{"compound": "trigonal Ba3MgZn8", "space_group": "P3m1", "method": "r2SCAN", "remark": "elastically unstable", "elastic modulus c11 [GPa]": 31.5, "elastic modulus c12 [GPa]": 18.0, "elastic modulus c13 [GPa]": 20.3, "elastic modulus c33 [GPa]": 92.2, "elastic modulus c44 [GPa]": -5.5, "elastic modulus c14 [GPa]": -7.6}
{"compound": "orthorhombic NbO4Sc", "space_group": "Pnc2", "method": "r2SCAN", "elastic modulus c11 [GPa]": 294, "elastic modulus c12 [GPa]": 151, "elastic modulus c13 [GPa]": 83.6, "elastic modulus c22 [GPa]": 273, "elastic modulus c23 [GPa]": 140, "elastic modulus c33 [GPa]": 224}
{"compound": "Sr3HoRhO6", "space_group": "R-3c", "method": "r2SCAN", "elastic modulus c11 [GPa]": 190, "elastic modulus c12 [GPa]": 77.0, "elastic modulus c13 [GPa]": 70.0, "elastic modulus c33 [GPa]": 272, "elastic modulus c44 [GPa]": 69.8, "elastic modulus c14 [GPa]": 10.9}
{"compound": "CaScRuO6", "space_group": "P-31c", "method": "r2SCAN", "elastic modulus c11 [GPa]": 217, "elastic modulus c12 [GPa]": 109, "elastic modulus c13 [GPa]": 66.4, "elastic modulus c33 [GPa]": 97.5, "elastic modulus c44 [GPa]": 48.4, "elastic modulus c15 [GPa]": 13.7}
{"compound": "La2MnTiS6", "space_group": "P21/c", "method": "r2SCAN", "elastic modulus c11 [GPa]": 99.8, "elastic modulus c12 [GPa]": 58.6, "elastic modulus c13 [GPa]": 53.9, "elastic modulus c22 [GPa]": 126, "elastic modulus c23 [GPa]": 60.7, "elastic modulus c33 [GPa]": 133}
{"compound": "Cs2H2SiP4O14", "space_group": "P-1", "method": "r2SCAN", "elastic modulus c44 [GPa]": 8.6, "elastic modulus c55 [GPa]": 9.3, "elastic modulus c66 [GPa]": 12.7, "elastic modulus c14 [GPa]": -4.6, "elastic modulus c15 [GPa]": 3.5, "elastic modulus c16 [GPa]": -2.9}
{"compound": "Sr4Rh3C5", "space_group": "C2/m", "method": "r2SCAN", "elastic modulus c44 [GPa]": 29.8, "elastic modulus c55 [GPa]": 60.6, "elastic modulus c66 [GPa]": 13.6, "elastic modulus c15 [GPa]": -11.2, "elastic modulus c25 [GPa]": -2.3, "elastic modulus c35 [GPa]": -16.5}
{"compound": "monoclinic Nb2PS10Tl", "space_group": "Pc", "method": "r2SCAN+rVV10", "elastic modulus c11 [GPa]": 36.0, "elastic modulus c12 [GPa]": 10.9, "elastic modulus c13 [GPa]": 17.6, "elastic modulus c22 [GPa]": 36.2, "elastic modulus c23 [GPa]": 15.7, "elastic modulus c33 [GPa]": 91.8}
{"compound": "triclinic C14H18O12S2Zn", "space_group": "P-1", "method": "r2SCAN+rVV10", "elastic modulus c44 [GPa]": 9.5, "elastic modulus c55 [GPa]": 10.4, "elastic modulus c66 [GPa]": 9.1, "elastic modulus c14 [GPa]": 0.4, "elastic modulus c15 [GPa]": -1.5, "elastic modulus c16 [GPa]": 4.8}
{"compound": "monoclinic N6TaY5", "space_group": "C2/m", "method": "r2SCAN", "elastic modulus c44 [GPa]": 145, "elastic modulus c55 [GPa]": 147, "elastic modulus c66 [GPa]": 140, "elastic modulus c15 [GPa]": -8.2, "elastic modulus c25 [GPa]": 7.5, "elastic modulus c35 [GPa]": -0.3}
{"compound": "monoclinic SbSc8Te3", "space_group": "Pm", "method": "r2SCAN", "elastic modulus c46 [GPa]": 0.1}
{"compound": "rhombohedral BBa2Pt6Zn", "space_group": "R-3m", "method": "r2SCAN", "elastic modulus c11 [GPa]": 125, "elastic modulus c12 [GPa]": 72.8, "elastic modulus c13 [GPa]": 117, "elastic modulus c33 [GPa]": 145, "elastic modulus c44 [GPa]": 38.9, "elastic modulus c14 [GPa]": -9.9}
{"compound": "rhombohedral Al2N3Ti5", "space_group": "R-3m", "method": "r2SCAN", "elastic modulus c11 [GPa]": 355, "elastic modulus c12 [GPa]": 85.6, "elastic modulus c13 [GPa]": 105, "elastic modulus c33 [GPa]": 335, "elastic modulus c44 [GPa]": 140, "elastic modulus c14 [GPa]": -9.8}
{"compound": "cubic InNbNi", "space_group": "F-43m", "method": "r2SCAN", "elastic modulus c11 [GPa]": 271, "elastic modulus c12 [GPa]": 88.7, "elastic modulus c44 [GPa]": 64.5}
{"compound": "LaPdGa2Si", "space_group": "Imm2", "method": "r2SCAN", "elastic modulus c66 [GPa]": 45.6}
{"compound": "hexagonal Ga3Mg3PdPt2", "space_group": "P-62m", "method": "r2SCAN", "elastic modulus c11 [GPa]": 188, "elastic modulus c12 [GPa]": 95.2, "elastic modulus c13 [GPa]": 93.4, "elastic modulus c33 [GPa]": 85.6, "elastic modulus c44 [GPa]": 58.5}
{"compound": "rhombohedral MnO6Sn2Zn", "space_group": "R3", "method": "r2SCAN+U", "elastic modulus c15 [GPa]": 7.3}
{"compound": "rhombohedral AlCdSbSe", "space_group": "R3m", "method": "r2SCAN+rVV10", "elastic modulus c11 [GPa]": 90.6, "elastic modulus c12 [GPa]": 37.3, "elastic modulus c13 [GPa]": 33.8, "elastic modulus c33 [GPa]": 102, "elastic modulus c44 [GPa]": 19.7, "elastic modulus c14 [GPa]": -7.8}
{"compound": "monoclinic CRu2Y2Zn2", "space_group": "C2/m", "method": "r2SCAN", "elastic modulus c11 [GPa]": 220, "elastic modulus c12 [GPa]": 103, "elastic modulus c13 [GPa]": 64.0, "elastic modulus c22 [GPa]": 161, "elastic modulus c23 [GPa]": 96.6, "elastic modulus c33 [GPa]": 157}
{"compound": "monoclinic Al2Ca4O11Si2", "space_group": "C2", "method": "r2SCAN", "elastic modulus c46 [GPa]": -21.5}
{"compound": "CoAsTe", "space_group": "Pmn21", "method": "r2SCAN", "elastic modulus c44 [GPa]": 108, "elastic modulus c55 [GPa]": 64.8, "elastic modulus c66 [GPa]": 94.6}
{"compound": "trigonal AsBO5Pb", "space_group": "P3_1", "method": "r2SCAN", "elastic modulus c15 [GPa]": 1.4}
{"compound": "monoclinic FeMo2NaO8", "space_group": "C2/c", "method": "r2SCAN+U", "elastic modulus c46 [GPa]": -7.1}
{"compound": "hexagonal In3La", "space_group": "P6_3/mmc", "method": "r2SCAN", "elastic modulus c11 [GPa]": 79.9, "elastic modulus c12 [GPa]": 36.3, "elastic modulus c13 [GPa]": 43.3, "elastic modulus c33 [GPa]": 102, "elastic modulus c44 [GPa]": 41.9}
{"compound": "orthorhombic Cu3La3Pd", "space_group": "Imm2", "method": "r2SCAN", "elastic modulus c44 [GPa]": 13.1, "elastic modulus c55 [GPa]": 10.0, "elastic modulus c66 [GPa]": 19.3}
{"compound": "orthorhombic B3Ca4KO9", "space_group": "Ama2", "method": "r2SCAN", "elastic modulus c44 [GPa]": 55.6, "elastic modulus c55 [GPa]": 47.3, "elastic modulus c66 [GPa]": 48.9}
{"compound": "BaGa2Te2Se2", "space_group": "Cccm", "method": "r2SCAN+rVV10", "elastic modulus c44 [GPa]": 11.0, "elastic modulus c55 [GPa]": 18.4, "elastic modulus c66 [GPa]": 18.0}
{"compound": "trigonal Ca2In6Pt", "space_group": "P-3m1", "method": "r2SCAN", "elastic modulus c11 [GPa]": 77.9, "elastic modulus c12 [GPa]": 40.7, "elastic modulus c13 [GPa]": 51.6, "elastic modulus c33 [GPa]": 70.3, "elastic modulus c44 [GPa]": 16.0, "elastic modulus c14 [GPa]": -3.2}
{"compound": "NaCl-type SeTb", "method": "r2SCAN", "elastic modulus c11 [GPa]": 218, "elastic modulus c12 [GPa]": 22.7, "elastic modulus c44 [GPa]": 14.9}
{"compound": "La4Y3In4", "space_group": "Immm", "method": "r2SCAN", "elastic modulus c11 [GPa]": 68.0, "elastic modulus c12 [GPa]": 27.3, "elastic modulus c13 [GPa]": 31.3, "elastic modulus c22 [GPa]": 88.2, "elastic modulus c23 [GPa]": 32.6, "elastic modulus c33 [GPa]": 103}
{"compound": "ScSnF7", "space_group": "P21", "method": "r2SCAN", "elastic modulus c11 [GPa]": 68.4, "elastic modulus c12 [GPa]": 16.2, "elastic modulus c13 [GPa]": 20.0, "elastic modulus c22 [GPa]": 69.4, "elastic modulus c23 [GPa]": 21.4, "elastic modulus c33 [GPa]": 115}
{"compound": "monoclinic BaGaO5Ta", "space_group": "C2/c", "method": "r2SCAN", "remark": "elastically unstable", "elastic modulus c46 [GPa]": 22.6}